Simulation summary

[r²SCAN+rVV10] lutetium iron oxide LuFeO₃ (Pnma): crystal density = 7.79 g/cm^3, energy relative to competing phases = 15 meV per atom, cohesive energy = 6.44 eV/atom [lab value: density 8.46 g/cm³ (single crystal, X-ray density, X-ray diffraction)]
[r²SCAN] KNaLaTaO₅ (P4/nmm): crystal density = 5.51 g/cm^3, cohesive energy = 6.11 eV/atom
[GGA-PBE] tetragonal DyOCl: crystal density = 6.90 g/cm^3, energy relative to competing phases = 43 meV per atom
[r²SCAN] CuBe (Pm-3m): crystal density = 6.31 g/cm^3, energy relative to competing phases = -2 meV per atom, cohesive energy = 3.96 eV/atom, DOS at the Fermi level = 0.23 per eV per atom
[r²SCAN+rVV10] chalcopyrite LiInTe₂: crystal density = 4.79 g/cm^3, energy relative to competing phases = -31 meV per atom, cohesive energy = 3.07 eV/atom [lab value: density 4.87 g/cm³ (tetragonal)]
[r²SCAN] ytterbium indium germanide Yb₂InGe₂ (P4/mbm): crystal density = 8.89 g/cm^3, energy relative to competing phases = -31 meV per atom, cohesive energy = 3.56 eV/atom, DOS at the Fermi level = 0.88 per eV per atom
[GGA-PBE] intermetallic CaAu₂ (I4/mmm): crystal density = 10.95 g/cm^3, energy relative to competing phases = 47 meV per atom, cohesive energy = 3.34 eV/atom, DOS at the Fermi level = 0.37 per eV per atom
[r²SCAN+D4] Lu(OH)₃ (P6₃/m): crystal density = 6.61 g/cm^3, energy relative to competing phases = 5 meV per atom
[r²SCAN] rubidium lithium vanadium oxide Rb₂LiVO₄ (I4̄): crystal density = 3.73 g/cm^3, cohesive energy = 4.80 eV/atom
[r²SCAN+rVV10] BiPoI (P3m1): crystal density = 7.69 g/cm^3, energy relative to competing phases = -40 meV per atom, cohesive energy = 2.51 eV/atom
[r²SCAN+rVV10] Ba₃MoO₃N₂ (Fmm2): crystal density = 5.95 g/cm^3, energy relative to competing phases = -60 meV per atom, cohesive energy = 5.61 eV/atom
[r²SCAN] tantalum vanadium phosphide TaVP (Pnma): crystal density = 10.55 g/cm^3, energy relative to competing phases = -69 meV per atom, cohesive energy = 6.25 eV/atom, DOS at the Fermi level = 0.57 per eV per atom
[r²SCAN] potassium lead chloride KPbCl₅ (I4mm): crystal density = 1.72 g/cm^3, energy relative to competing phases = 165 meV per atom, cohesive energy = 2.59 eV/atom
[r²SCAN] Te₂S (C2): crystal density = 4.96 g/cm^3, energy relative to competing phases = 28 meV per atom, cohesive energy = 2.47 eV/atom
[r²SCAN] TlCdAsTe₃ (R3m): crystal density = 6.56 g/cm^3, energy relative to competing phases = 57 meV per atom, cohesive energy = 2.37 eV/atom
[r²SCAN] tungsten oxide WO₃ (P6₃cm): crystal density = 6.37 g/cm^3, energy relative to competing phases = 11 meV per atom, cohesive energy = 6.42 eV/atom [lab value: WO3 (P21/c): cohesive energy 2439.8 kJ/mol (standard enthalpy of atomisation at 298 K); WO3 (monoclinic, P21/c): density 7.2 g/cm³]
[r²SCAN] cadmium tin sulfide CdSnS₂ (R3̄m): crystal density = 5.45 g/cm^3
[r²SCAN] barium iridium germanide Ba₃Ir₄Ge₄ (I4̄3m): crystal density = 10.04 g/cm^3, energy relative to competing phases = 73 meV per atom, cohesive energy = 5.16 eV/atom, DOS at the Fermi level = 0.57 per eV per atom
[r²SCAN] thorium iridium nitride Th₂IrN₂ (I4/mmm): crystal density = 11.60 g/cm^3, energy relative to competing phases = 436 meV per atom, cohesive energy = 6.83 eV/atom, DOS at the Fermi level = 0.57 per eV per atom
[PBE+U] magnesium manganese rhenium oxide MgMn₂ReO₆ (R3): crystal density = 6.00 g/cm^3, DOS at the Fermi level = 0.38 per eV per atom
[r²SCAN] strontium tantalum oxide SrTa₂O₆ (P3̄1m): crystal density = 6.98 g/cm^3, energy relative to competing phases = 36 meV per atom, cohesive energy = 7.12 eV/atom
[r²SCAN] alpha-Sr2CrO4 (I4/mmm): crystal density = 5.38 g/cm^3, energy relative to competing phases = -10 meV per atom, cohesive energy = 5.44 eV/atom, DOS at the Fermi level = 0.23 per eV per atom
[r²SCAN] Ag2Bi2SeS3 (R-3m): crystal density = 7.28 g/cm^3, energy relative to competing phases = 16 meV per atom, cohesive energy = 3.02 eV/atom
[r²SCAN+U] barium cobalt oxide BaCo₂O₄ (P2₁2₁2₁): crystal density = 4.90 g/cm^3
[r²SCAN] MnNiBe (P63/mmc): crystal density = 6.48 g/cm^3, cohesive energy = 4.10 eV/atom, DOS at the Fermi level = 0.32 per eV per atom
[r²SCAN] barium silver iron oxide Ba₂AgFeO₅ (P4/mmm): crystal density = 6.69 g/cm^3, cohesive energy = 4.80 eV/atom, DOS at the Fermi level = 0.124 per eV per atom
[GGA-PBE] Li2SrSb2 (I4/mmm): crystal density = 4.45 g/cm^3, energy relative to competing phases = 20 meV per atom, cohesive energy = 2.79 eV/atom, DOS at the Fermi level = 0.19 per eV per atom
[r²SCAN+rVV10] zinc cobalt sulfide ZnCo₄S₅ (Cmc2₁): crystal density = 4.21 g/cm^3, energy relative to competing phases = 42 meV per atom, cohesive energy = 4.25 eV/atom
[r²SCAN] sodium cobalt boride NaCo₂B₂ (I4/mmm): crystal density = 4.26 g/cm^3, energy relative to competing phases = 241 meV per atom, cohesive energy = 4.57 eV/atom, DOS at the Fermi level = 0.38 per eV per atom
[r²SCAN+rVV10] Y4CI5 (C2/m): crystal density = 5.48 g/cm^3, energy relative to competing phases = -15 meV per atom, cohesive energy = 4.56 eV/atom, DOS at the Fermi level = 0.44 per eV per atom
[GGA-PBEsol] B2 TiAl (Pm3̄m): crystal density = 3.953 g/cm^3, avg. NN distance r_NN = 2.733 Å, a-axis length = 3.156 Å, average distance from the Ti site to its 8 nearest neighbors = 2.733 Å [lab value: TiAl (P4/mmm): density 3.91 g/cm³]
[GGA-PBE] thallium bismuth chloride TlBiCl₄ (C2/c): crystal density = 4.44 g/cm^3, energy relative to competing phases = -5 meV per atom, cohesive energy = 2.77 eV/atom